Computed values

Crystal & Symmetry & Theory & Result \\
\hline
Ti$_{2}$Nb$_{3}$Al$_{4}$ & C2/m, #12 & r2SCAN & unit cell volume (Z = 2) 298.8 Å³ \\
CaBe$_{2}$P$_{2}$ & P$\bar{3}$m1, #164 & r2SCAN+rVV10 & unit cell volume 79.60 Å³; number of atoms in the cell 5 \\
LaAu$_{4}$ & I4/mmm, #139 & PBEsol & unit cell volume (10 atoms) 209.5 Å³ \\
CuPd(HCO3)(NO3)3 & P21 & r2SCAN+U+rVV10 & unit cell volume 471.2 Å³; number of formula units Z 2 \\
Al$_{2}$B & P$\bar{3}$m1, #164 & PET-OMat-S (machine-learned potential) & unit cell volume (Z = 2) 76.96 Å³ \\
Zn$_{4}$S$_{2}$SeTe & Cm, #8 & r2SCAN & unit cell volume (16 atoms) 359.8 Å³ \\
CaLa$_{5}$S$_{6}$ & C2/m, #12 & r2SCAN+rVV10 & unit cell volume 596.4 Å³; number of atoms in the cell 24 \\
Li$_{3}$Mn$_{2}$Cl$_{7}$ & Cmc2$_{1}$, #36 & r2SCAN+U & unit cell volume 975.8 Å³; number of atoms in the cell 48; volume per atom 20.33 Å³ \\
Sc$_{2}$FeGa$_{4}$Ge$_{2}$ & I4/mmm, #139 & HISS & unit cell volume (Z = 2) 302.6 Å³ \\
YGaSi & I$\bar{4}$m2, #119 & r2SCAN & unit cell volume (12 atoms) 235.9 Å³ \\
Cs$_{6}$H$_{3}$IBr$_{2}$ & C2/m, #12 & r2SCAN+rVV10 & unit cell volume (24 atoms) 967.4 Å³ \\
Rh$_{3}$Ag & Cmmm, #65 & PBEsol & unit cell volume 113.7 Å³; number of atoms in the cell 8 \\
NdCo2Al9 & P6/mmm & PBE & unit cell volume (12 atoms) 206.0 Å³ \\
NaBrF & I4/mmm, #139 & SevenNet-l3i5 (machine-learned potential) & unit cell volume 239.6 Å³; number of atoms in the cell 12 \\
HgBe3S3Se & R3m & MACE-MPA-0 (machine-learned potential) & unit cell volume (hexagonal axes, 24 atoms) 430.8 Å³ \\
Cu4InAu3Sn4 & P4mm & PET-OMAD-S (machine-learned potential) & unit cell volume 220.4 Å³; number of atoms in the cell 12; volume per atom 18.37 Å³ \\
KMnF$_{4}$ (potassium tetrafluoromanganate(III)) & P2$_{1}$/c, #14 & r2SCAN & unit cell volume 171.8 Å³; number of formula units Z 2 \\
W2O3 & R-3c & r2SCAN+U & unit cell volume (hexagonal axes) 349.8 Å³; number of formula units Z 6; volume per atom 11.66 Å³ \\
wurtzite gallium(III) phosphide & - & CHGNet 0.3.0 (machine-learned potential) & unit cell volume 83.28 Å³; number of atoms in the cell 4; volume per atom 20.82 Å³ \\
PdAg$_{3}$Au$_{3}$In$_{5}$ & P3m1, #156 & SG4 & unit cell volume (12 atoms) 252.9 Å³; volume per atom 21.07 Å³ \\
M-yttrium tantalate & C2/c, #15 & PBEsol & unit cell volume (Z = 4) 289.6 Å³ \\
Ru$_{2}$PtZn$_{6}$ & I4/mmm, #139 & r2SCAN & unit cell volume 246.4 Å³; number of formula units Z 2; volume per atom 13.69 Å³ \\
GaAlN$_{2}$ & R3m, #160 & MS2 & unit cell volume (hexagonal axes, 12 atoms) 129.2 Å³; volume per atom 10.77 Å³ \\
PtFeCoNi$_{5}$ & Immm, #71 & PET-OMat-S (machine-learned potential) & unit cell volume 186.2 Å³; number of atoms in the cell 16; volume per atom 11.64 Å³ \\
corundum-type indium(III) oxide & - & HSE06 & unit cell volume (hexagonal axes, Z = 6) 380.5 Å³ \\
ScTiSn & I4/mmm, #139 & r2SCAN & unit cell volume (Z = 4) 261.2 Å³ \\
CaGeN & R$\bar{3}$m, #166 & r2SCAN & unit cell volume (hexagonal axes, 18 atoms) 326.0 Å³ \\
MnIBr & P2$_{1}$/c, #14 & r2SCAN+U+rVV10 & unit cell volume 370.2 Å³; number of formula units Z 4 \\
Zn$_{2}$InGa$_{8}$ & Cm, #8 & r2SCAN & unit cell volume (22 atoms) 416.0 Å³; volume per atom 18.91 Å³ \\
VAlB & Cmcm & LDA & unit cell volume 126.5 Å³; number of atoms in the cell 12 \\
Sr$_{3}$Ni$_{2}$Ga$_{3}$ & C2/m, #12 & r2SCAN & unit cell volume (Z = 2) 389.1 Å³; volume per atom 24.32 Å³ \\
YBi3O4Se2 & Amm2 & mBEEF & unit cell volume (20 atoms) 368.4 Å³ \\